Calculations on Pb3ZnSe2Te2 (Pmm2) with r²SCAN+SOC yield a cell volume per atom of 31 Å³ per atom.
Calculations on an indium-site vacancy (V_In) in ZnIn2SnP4 (I-42m, no. 121) with r²SCAN with HSE06 band edges yield a N_unpaired (q = +1) of 0.00, a N_unpaired (q = 0) of 1, a N_unpaired (q = -1) of 0.00 and a N_unpaired (q = -3) of 0.00.
Calculations on HfTaIr6 (Fm-3m, no. 225) with RPA@r²SCAN yield a formation energy of -0.8 eV/atom.
Calculations on Hf2NbPt (Fm-3m) with r²SCAN yield a formation energy of -0.5 eV/atom.
Calculations on RhSnSb (P2_1/c, no. 14) with r²SCAN yield a L* value of 76, a CIE a* of 0.00, a b* value of -4 and a CIELAB chroma C* of 4.
Calculations on the zinc–phosphorus complex (Zn_In–P_In) in zinc blende InP with HSE06 yield an Eb (p-type limit, EF = Ev, positive means attraction) of 0.57 eV, an Eb (EF = Ev + Eg/2, positive means attraction) of 0.57 eV, an Eb (n-type limit, EF = Ec, positive means attraction) of 0.08 eV and an Eb (neutral defects, positive means attraction) of 1.42 eV.
Calculations on Re2Si (P-62m) with r²SCAN yield a cell volume per atom of 14 Å³ per atom.
With PET-OMAD-S (machine-learned potential), we obtain for Cd substituting for Ag (13-fold site) in Pd2Ag7 (P-62m) (1 in 21) a ΔE_sub of -0.6 eV.
With r²SCAN, we obtain for La2CuP2O (C2/m, no. 12) (300 K) a median mean free path (MFP) of heat-conducting phonons of 39 nm, a median group speed of heat-conducting phonon modes of 2.6 km/s and a median relaxation time τ of the heat carriers of 13 ps.
Calculations on a neutral lanthanum-site vacancy (V_La) in tetragonal LaOCl (P4/nmm, no. 129) (lanthanum-rich environment) with r²SCAN yield a formation energy before geometry optimization of 15.16 eV and a ΔM_net of 1 μB.
With r²SCAN with HSE06 band edges, we obtain for calcium substituting for lanthanum (Ca_La) in La2(SeO3)3 (Pnma, no. 62) (growth conditions giving the lowest defect formation energy) a defect formation energy ΔHD,q (q = -1, EF = EV) of 2.52 eV.
With PBEsol, we obtain for Mo2InSn3 (Fmm2) a bulk modulus of 123 GPa.